First-principles data

Compound  Space group  Method  Magnetization M [μB/atom]
Al3RuCo4  P4mm, no. 99  DFT-PBEsol  0.58